Calculated properties

r2SCAN+SOC run on CuAu-ordered Ga0.5Al0.5As, hole transport finished: thermopower at 300 K for a doping level of 1e+18 cm⁻³ = 470 μV K⁻¹, thermopower at 300 K for a doping level of 1e+19 cm⁻³ = 279 μV K⁻¹, thermopower at 300 K for a doping level of 1e+20 cm⁻³ = 121 μV K⁻¹, thermopower at 300 K for a doping level of 1e+21 cm⁻³ = 45 μV K⁻¹
r2SCAN+SOC run on hexagonal perovskite Ba5Nb4O15, hole transport (remark: The holes are so heavy that they may hop rather than move in bands, which the calculation assumes) finished: thermopower at 300 K for a doping level of 1e+18 cm⁻³ = 772 μV K⁻¹, thermopower at 300 K for a doping level of 1e+19 cm⁻³ = 574 μV K⁻¹, thermopower at 300 K for a doping level of 1e+20 cm⁻³ = 375 μV K⁻¹, thermopower at 300 K for a doping level of 1e+21 cm⁻³ = 178 μV K⁻¹
HSE06+SOC run on NH4CsF2 [Pnma], holes (remark: The holes are so heavy that they may hop rather than move in bands, which the calculation assumes) finished: thermopower at 300 K for a doping level of 1e+18 cm⁻³ = 742 μV K⁻¹, thermopower at 300 K for a doping level of 1e+19 cm⁻³ = 543 μV K⁻¹, thermopower at 300 K for a doping level of 1e+20 cm⁻³ = 345 μV K⁻¹, thermopower at 300 K for a doping level of 1e+21 cm⁻³ = 148 μV K⁻¹
r2SCAN+SOC run on Sr4OF6 [P42/nmc], electrons finished: thermopower at 300 K for a doping level of 1e+18 cm⁻³ = -418 μV K⁻¹, thermopower at 300 K for a doping level of 1e+19 cm⁻³ = -226 μV K⁻¹, thermopower at 300 K for a doping level of 1e+20 cm⁻³ = -75 μV K⁻¹
r2SCAN+SOC run on K3HSe2O8 (tripotassium hydrogen diselenate) [C2/c, monoclinic], hole transport (remark: The holes are so heavy that they may hop rather than move in bands, which the calculation assumes) finished: thermopower at 300 K for a doping level of 1e+18 cm⁻³ = 692 μV K⁻¹, thermopower at 300 K for a doping level of 1e+19 cm⁻³ = 494 μV K⁻¹, thermopower at 300 K for a doping level of 1e+20 cm⁻³ = 297 μV K⁻¹, thermopower at 300 K for a doping level of 1e+21 cm⁻³ = 116 μV K⁻¹
HSE06 run on zircon-type terbium orthovanadate, hole transport finished: thermopower at 300 K for a doping level of 1e+18 cm⁻³ = 723 μV K⁻¹, thermopower at 300 K for a doping level of 1e+19 cm⁻³ = 525 μV K⁻¹, thermopower at 300 K for a doping level of 1e+20 cm⁻³ = 329 μV K⁻¹, thermopower at 300 K for a doping level of 1e+21 cm⁻³ = 153 μV K⁻¹
HSE06+SOC run on sodium beryllium antimonide (NaBeSb) [P6_3/mmc, hexagonal], n-type conduction finished: thermopower at 300 K for a doping level of 1e+18 cm⁻³ = -576 μV K⁻¹, thermopower at 300 K for a doping level of 1e+19 cm⁻³ = -379 μV K⁻¹, thermopower at 300 K for a doping level of 1e+20 cm⁻³ = -189 μV K⁻¹, thermopower at 300 K for a doping level of 1e+21 cm⁻³ = -68 μV K⁻¹
HSE06+SOC run on ordered MgTe0.25Se0.75 [R3m, rhombohedral], n-type conduction finished: thermopower at 300 K for a doping level of 1e+18 cm⁻³ = -293 μV K⁻¹, thermopower at 300 K for a doping level of 1e+19 cm⁻³ = -121 μV K⁻¹, thermopower at 300 K for a doping level of 1e+20 cm⁻³ = -31 μV K⁻¹
HSE06 run on Dy2O3 (dysprosium(III) oxide) [Ia-3, cubic], n-type conduction finished: thermopower at 300 K for a doping level of 1e+18 cm⁻³ = -397 μV K⁻¹, thermopower at 300 K for a doping level of 1e+19 cm⁻³ = -207 μV K⁻¹, thermopower at 300 K for a doping level of 1e+20 cm⁻³ = -66 μV K⁻¹
HSE06+SOC run on tellurite (tellurium(IV) oxide), n-type conduction finished: thermopower at 300 K for a doping level of 1e+18 cm⁻³ = -527 μV K⁻¹, thermopower at 300 K for a doping level of 1e+19 cm⁻³ = -332 μV K⁻¹, thermopower at 300 K for a doping level of 1e+20 cm⁻³ = -161 μV K⁻¹, thermopower at 300 K for a doping level of 1e+21 cm⁻³ = -49 μV K⁻¹
HSE06+SOC run on CdGaPS [R3m, rhombohedral], n-type conduction finished: thermopower at 300 K for a doping level of 1e+18 cm⁻³ = -240 μV K⁻¹, thermopower at 300 K for a doping level of 1e+19 cm⁻³ = -86 μV K⁻¹, thermopower at 300 K for a doping level of 1e+20 cm⁻³ = -24 μV K⁻¹
r2SCAN+SOC run on HgCd3Te4 [I-42m], holes (remark: The undoped crystal's own electrons and holes change the coefficient by 10 μV/K or more up to 10¹⁸ per cm³ at 600 K and up to 10¹⁹ at 900 K, and the second set's often at heavier doping and lower temperature too. Those values hang on the gap, and on giving electrons and holes the same relaxation time. r2SCAN usually makes a gap too narrow. HSE06 gives these bands a gap of 0.87 eV) finished: thermopower at 300 K for a doping level of 1e+18 cm⁻³ = 458 μV K⁻¹, thermopower at 300 K for a doping level of 1e+19 cm⁻³ = 264 μV K⁻¹, thermopower at 300 K for a doping level of 1e+20 cm⁻³ = 101 μV K⁻¹, thermopower at 300 K for a doping level of 1e+21 cm⁻³ = 30 μV K⁻¹
HSE06+SOC run on ordered In0.125Ga0.875As [F-43m, cubic], hole transport finished: thermopower at 300 K for a doping level of 1e+18 cm⁻³ = 439 μV K⁻¹, thermopower at 300 K for a doping level of 1e+19 cm⁻³ = 247 μV K⁻¹, thermopower at 300 K for a doping level of 1e+20 cm⁻³ = 98 μV K⁻¹, thermopower at 300 K for a doping level of 1e+21 cm⁻³ = 38 μV K⁻¹
HSE06+SOC run on TlBr [Cmcm], holes finished: thermopower at 300 K for a doping level of 1e+18 cm⁻³ = 448 μV K⁻¹, thermopower at 300 K for a doping level of 1e+19 cm⁻³ = 255 μV K⁻¹, thermopower at 300 K for a doping level of 1e+20 cm⁻³ = 94 μV K⁻¹, thermopower at 300 K for a doping level of 1e+21 cm⁻³ = 40 μV K⁻¹
HSE06+SOC run on ordered Hg0.5Cd0.5Te [Cm, monoclinic], hole transport finished: thermopower at 300 K for a doping level of 1e+18 cm⁻³ = 443 μV K⁻¹, thermopower at 300 K for a doping level of 1e+19 cm⁻³ = 250 μV K⁻¹, thermopower at 300 K for a doping level of 1e+20 cm⁻³ = 92 μV K⁻¹, thermopower at 300 K for a doping level of 1e+21 cm⁻³ = 27 μV K⁻¹
r2SCAN+SOC run on Ge3Se2Te [P3m1, trigonal], hole transport (remark: The undoped crystal's own electrons and holes change the coefficient by 10 μV/K or more up to 10¹⁸ per cm³ at 600 K and up to 10¹⁹ at 900 K, and the second set's often at heavier doping and lower temperature too. Those values, of which some even have their sign reversed, hang on the gap, and on giving electrons and holes the same relaxation time. r2SCAN usually makes a gap too narrow. HSE06 gives these bands a gap of 0.55 eV) finished: thermopower at 300 K for a doping level of 1e+18 cm⁻³ = 469 μV K⁻¹, thermopower at 300 K for a doping level of 1e+19 cm⁻³ = 274 μV K⁻¹, thermopower at 300 K for a doping level of 1e+20 cm⁻³ = 102 μV K⁻¹, thermopower at 300 K for a doping level of 1e+21 cm⁻³ = 44 μV K⁻¹
r2SCAN+SOC run on Na2HgPb [F-43m], electrons (remark: The undoped crystal's own electrons and holes change the coefficient by 10 μV/K or more up to 10²⁰ per cm³ at 300 K, up to 10²¹ at 600 K and up to 10²¹ at 900 K, and the second set's often at heavier doping and lower temperature too. Those values hang on the overlap, and on giving electrons and holes the same relaxation time. r2SCAN can close a real gap. HSE06 gives these bands no gap) finished: thermopower at 300 K for a doping level of 1e+18 cm⁻³ = -16 μV K⁻¹, thermopower at 300 K for a doping level of 1e+19 cm⁻³ = -16 μV K⁻¹, thermopower at 300 K for a doping level of 1e+20 cm⁻³ = -16 μV K⁻¹, thermopower at 300 K for a doping level of 1e+21 cm⁻³ = -24 μV K⁻¹
r2SCAN+SOC run on bismuth aluminum oxide (BiAlO3) [Pmc2_1, orthorhombic], n-type conduction finished: thermopower at 300 K for a doping level of 1e+18 cm⁻³ = -444 μV K⁻¹, thermopower at 300 K for a doping level of 1e+19 cm⁻³ = -250 μV K⁻¹, thermopower at 300 K for a doping level of 1e+20 cm⁻³ = -90 μV K⁻¹, thermopower at 300 K for a doping level of 1e+21 cm⁻³ = -21 μV K⁻¹
HSE06+SOC run on hexagonal GST-225, hole transport finished: thermopower at 300 K for a doping level of 1e+18 cm⁻³ = 261 μV K⁻¹, thermopower at 300 K for a doping level of 1e+19 cm⁻³ = 147 μV K⁻¹, thermopower at 300 K for a doping level of 1e+20 cm⁻³ = 110 μV K⁻¹
r2SCAN+SOC run on gold gallium oxide (AuGaO2) [R-3m, rhombohedral], hole transport (remark: The undoped crystal's own electrons and holes change the coefficient by 10 μV/K or more up to 10¹⁸ per cm³ at 300 K, up to 10²⁰ at 600 K and up to 10²⁰ at 900 K, and the second set's often at heavier doping and lower temperature too. Those values hang on the gap, and on giving electrons and holes the same relaxation time. r2SCAN usually makes a gap too narrow. HSE06 gives these bands a gap of 0.94 eV) finished: thermopower at 300 K for a doping level of 1e+18 cm⁻³ = 365 μV K⁻¹, thermopower at 300 K for a doping level of 1e+19 cm⁻³ = 373 μV K⁻¹, thermopower at 300 K for a doping level of 1e+20 cm⁻³ = 192 μV K⁻¹, thermopower at 300 K for a doping level of 1e+21 cm⁻³ = 69 μV K⁻¹
r2SCAN+SOC run on antiperovskite Rb3AuO [Pm-3m], electrons (remark: The undoped crystal's own electrons and holes change the coefficient by 10 μV/K or more up to 10¹⁸ per cm³ at 300 K, up to 10²⁰ at 600 K and up to 10²⁰ at 900 K, and the second set's often at heavier doping and lower temperature too. Those values hang on the gap, and on giving electrons and holes the same relaxation time. r2SCAN usually makes a gap too narrow. HSE06 gives these bands a gap of 0.94 eV) finished: thermopower at 300 K for a doping level of 1e+18 cm⁻³ = -249 μV K⁻¹, thermopower at 300 K for a doping level of 1e+19 cm⁻³ = -261 μV K⁻¹, thermopower at 300 K for a doping level of 1e+20 cm⁻³ = -109 μV K⁻¹, thermopower at 300 K for a doping level of 1e+21 cm⁻³ = -32 μV K⁻¹
HSE06+SOC run on ZrMo2O8 (zirconium(IV) molybdate) [C2/m, monoclinic], hole transport finished: thermopower at 300 K for a doping level of 1e+18 cm⁻³ = 669 μV K⁻¹, thermopower at 300 K for a doping level of 1e+19 cm⁻³ = 471 μV K⁻¹, thermopower at 300 K for a doping level of 1e+20 cm⁻³ = 278 μV K⁻¹, thermopower at 300 K for a doping level of 1e+21 cm⁻³ = 115 μV K⁻¹
HSE06+SOC run on yttrium tantalum oxide (Y3TaO7) [Cmcm, orthorhombic], n-type conduction finished: thermopower at 300 K for a doping level of 1e+18 cm⁻³ = -618 μV K⁻¹, thermopower at 300 K for a doping level of 1e+19 cm⁻³ = -421 μV K⁻¹, thermopower at 300 K for a doping level of 1e+20 cm⁻³ = -238 μV K⁻¹, thermopower at 300 K for a doping level of 1e+21 cm⁻³ = -84 μV K⁻¹
HSE06+SOC run on scandium aluminum carbide (ScAl3C3) [P6_3/mmc, hexagonal], n-type conduction finished: thermopower at 300 K for a doping level of 1e+18 cm⁻³ = -498 μV K⁻¹, thermopower at 300 K for a doping level of 1e+19 cm⁻³ = -302 μV K⁻¹, thermopower at 300 K for a doping level of 1e+20 cm⁻³ = -126 μV K⁻¹, thermopower at 300 K for a doping level of 1e+21 cm⁻³ = -37 μV K⁻¹